{"compound": "orthorhombic Ba₂SiO₄", "space_group": "Pnma", "system": "conduction-band electrons", "method": "r2SCAN+SOC", "Seebeck coefficient at 600 K (doping 1e+18 per cm³) [μV/K]": -554, "Seebeck coefficient at 600 K (doping 1e+19 per cm³) [μV/K]": -357, "Seebeck coefficient at 600 K (doping 1e+20 per cm³) [μV/K]": -179, "Seebeck coefficient at 600 K (doping 1e+21 per cm³) [μV/K]": -100}
{"compound": "BaWN₃", "space_group": "C2/m", "system": "valence-band holes", "method": "r2SCAN+SOC", "remark": "The undoped crystal's own electrons and holes change the coefficient by 10 μV/K or more up to 10¹⁸ per cm³ at 900 K, and the second set's often at heavier doping and lower temperature too. Those values hang on the gap, and on giving electrons and holes the same relaxation time. r2SCAN usually makes a gap too narrow. HSE06 gives these bands a gap of 2.02 eV", "Seebeck coefficient at 600 K (doping 1e+18 per cm³) [μV/K]": 779, "Seebeck coefficient at 600 K (doping 1e+19 per cm³) [μV/K]": 580, "Seebeck coefficient at 600 K (doping 1e+20 per cm³) [μV/K]": 383, "Seebeck coefficient at 600 K (doping 1e+21 per cm³) [μV/K]": 192}
{"compound": "PbS", "space_group": "Cmcm", "system": "valence-band holes", "method": "HSE06+SOC", "Seebeck coefficient at 600 K (doping 1e+18 per cm³) [μV/K]": 556, "Seebeck coefficient at 600 K (doping 1e+19 per cm³) [μV/K]": 361, "Seebeck coefficient at 600 K (doping 1e+20 per cm³) [μV/K]": 190, "Seebeck coefficient at 600 K (doping 1e+21 per cm³) [μV/K]": 74}
{"compound": "CuAuTeSe₃", "space_group": "P2₁/m", "system": "conduction-band electrons", "method": "HSE06+SOC", "Seebeck coefficient at 600 K (doping 1e+18 per cm³) [μV/K]": -238, "Seebeck coefficient at 600 K (doping 1e+19 per cm³) [μV/K]": -285, "Seebeck coefficient at 600 K (doping 1e+20 per cm³) [μV/K]": -121}
{"compound": "Ca₃SnH₂", "space_group": "Cmcm", "system": "conduction-band electrons", "method": "r2SCAN+SOC", "remark": "The undoped crystal's own electrons and holes change the coefficient by 10 μV/K or more up to 10¹⁸ per cm³ at 600 K and up to 10¹⁹ at 900 K, and the second set's often at heavier doping and lower temperature too. Those values hang on the gap, and on giving electrons and holes the same relaxation time. r2SCAN usually makes a gap too narrow. HSE06 gives these bands a gap of 0.51 eV", "Seebeck coefficient at 600 K (doping 1e+18 per cm³) [μV/K]": -266, "Seebeck coefficient at 600 K (doping 1e+19 per cm³) [μV/K]": -262, "Seebeck coefficient at 600 K (doping 1e+20 per cm³) [μV/K]": -103}
{"compound": "CuGeIrS₄", "space_group": "Imma", "system": "valence-band holes", "method": "r2SCAN+SOC", "remark": "The undoped crystal's own electrons and holes change the coefficient by 10 μV/K or more up to 10¹⁹ per cm³ at 900 K, and the second set's often at heavier doping and lower temperature too. Those values, of which some even have their sign reversed, hang on the gap, and on giving electrons and holes the same relaxation time. r2SCAN usually makes a gap too narrow. HSE06 gives these bands a gap of 1.37 eV", "Seebeck coefficient at 600 K (doping 1e+18 per cm³) [μV/K]": 679, "Seebeck coefficient at 600 K (doping 1e+19 per cm³) [μV/K]": 489, "Seebeck coefficient at 600 K (doping 1e+20 per cm³) [μV/K]": 297, "Seebeck coefficient at 600 K (doping 1e+21 per cm³) [μV/K]": 138}
{"compound": "PrBi₂O₄Br", "space_group": "P4/mmm", "system": "valence-band holes", "method": "r2SCAN+SOC", "Seebeck coefficient at 600 K (doping 1e+18 per cm³) [μV/K]": 694, "Seebeck coefficient at 600 K (doping 1e+19 per cm³) [μV/K]": 496, "Seebeck coefficient at 600 K (doping 1e+20 per cm³) [μV/K]": 302, "Seebeck coefficient at 600 K (doping 1e+21 per cm³) [μV/K]": 134}
{"compound": "Y₂SnSe₄", "space_group": "C2/m", "system": "valence-band holes", "method": "HSE06+SOC", "Seebeck coefficient at 600 K (doping 1e+18 per cm³) [μV/K]": 511, "Seebeck coefficient at 600 K (doping 1e+19 per cm³) [μV/K]": 316, "Seebeck coefficient at 600 K (doping 1e+20 per cm³) [μV/K]": 142, "Seebeck coefficient at 600 K (doping 1e+21 per cm³) [μV/K]": 48}
{"compound": "SrCaZnAs₂", "space_group": "Cmc2₁", "system": "conduction-band electrons", "method": "r2SCAN+SOC", "remark": "The undoped crystal's own electrons and holes change the coefficient by 10 μV/K or more up to 10¹⁸ per cm³ at 900 K, and the second set's often at heavier doping and lower temperature too. Those values hang on the gap, and on giving electrons and holes the same relaxation time. r2SCAN usually makes a gap too narrow. HSE06 gives these bands a gap of 1.24 eV", "Seebeck coefficient at 600 K (doping 1e+18 per cm³) [μV/K]": -496, "Seebeck coefficient at 600 K (doping 1e+19 per cm³) [μV/K]": -301, "Seebeck coefficient at 600 K (doping 1e+20 per cm³) [μV/K]": -131}
{"compound": "rhombohedral Li₃In₂(PO₄)₃", "system": "conduction-band electrons", "method": "r2SCAN+SOC", "Seebeck coefficient at 600 K (doping 1e+18 per cm³) [μV/K]": -511, "Seebeck coefficient at 600 K (doping 1e+19 per cm³) [μV/K]": -315, "Seebeck coefficient at 600 K (doping 1e+20 per cm³) [μV/K]": -137}
{"compound": "BaCuN", "space_group": "C2/c", "system": "conduction-band electrons", "method": "r2SCAN+SOC", "remark": "The undoped crystal's own electrons and holes change the coefficient by 10 μV/K or more up to 10¹⁹ per cm³ at 300 K, up to 10²⁰ at 600 K and up to 10²⁰ at 900 K, and the second set's often at heavier doping and lower temperature too. Those values hang on the gap, and on giving electrons and holes the same relaxation time. r2SCAN can close a real gap. HSE06 gives these bands a gap of 0.55 eV", "Seebeck coefficient at 600 K (doping 1e+18 per cm³) [μV/K]": -64, "Seebeck coefficient at 600 K (doping 1e+19 per cm³) [μV/K]": -69, "Seebeck coefficient at 600 K (doping 1e+20 per cm³) [μV/K]": -82}
{"compound": "Sr₂GeS₄", "space_group": "P2₁/m", "system": "valence-band holes", "method": "HSE06+SOC", "Seebeck coefficient at 600 K (doping 1e+18 per cm³) [μV/K]": 636, "Seebeck coefficient at 600 K (doping 1e+19 per cm³) [μV/K]": 438, "Seebeck coefficient at 600 K (doping 1e+20 per cm³) [μV/K]": 245, "Seebeck coefficient at 600 K (doping 1e+21 per cm³) [μV/K]": 77}
{"compound": "ZnC8O4F4·4H2O", "space_group": "P-1", "system": "electrons", "method": "r2SCAN+SOC", "remark": "The electrons are so heavy that they may hop rather than move in bands, which the calculation assumes", "Seebeck coefficient at 600 K (doping 1e+18 per cm³) [μV/K]": -733, "Seebeck coefficient at 600 K (doping 1e+19 per cm³) [μV/K]": -534, "Seebeck coefficient at 600 K (doping 1e+20 per cm³) [μV/K]": -335, "Seebeck coefficient at 600 K (doping 1e+21 per cm³) [μV/K]": -131}
{"compound": "orthorhombic SiAs₂", "system": "valence-band holes", "method": "HSE06+SOC", "Seebeck coefficient at 600 K (doping 1e+18 per cm³) [μV/K]": 550, "Seebeck coefficient at 600 K (doping 1e+19 per cm³) [μV/K]": 355, "Seebeck coefficient at 600 K (doping 1e+20 per cm³) [μV/K]": 183, "Seebeck coefficient at 600 K (doping 1e+21 per cm³) [μV/K]": 58}
{"compound": "Na₂SrMg(PO₄)₂", "space_group": "C2/c", "system": "valence-band holes", "method": "HSE06+SOC", "remark": "The holes are so heavy that they may hop rather than move in bands, which the calculation assumes", "Seebeck coefficient at 600 K (doping 1e+18 per cm³) [μV/K]": 826, "Seebeck coefficient at 600 K (doping 1e+19 per cm³) [μV/K]": 627, "Seebeck coefficient at 600 K (doping 1e+20 per cm³) [μV/K]": 429, "Seebeck coefficient at 600 K (doping 1e+21 per cm³) [μV/K]": 234}
{"compound": "AuGe2S2", "space_group": "C2/m", "system": "electrons", "method": "r2SCAN+SOC", "remark": "The undoped crystal's own electrons and holes change the coefficient by 10 μV/K or more up to 10²¹ per cm³ at 300 K, up to 10²¹ at 600 K and up to 10²¹ at 900 K, and the second set's often at heavier doping and lower temperature too. Those values, of which some even have their sign reversed, hang on the overlap, and on giving electrons and holes the same relaxation time. r2SCAN can close a real gap. HSE06 gives these bands no gap", "Seebeck coefficient at 600 K (doping 1e+18 per cm³) [μV/K]": 26, "Seebeck coefficient at 600 K (doping 1e+19 per cm³) [μV/K]": 26, "Seebeck coefficient at 600 K (doping 1e+20 per cm³) [μV/K]": 26, "Seebeck coefficient at 600 K (doping 1e+21 per cm³) [μV/K]": 16}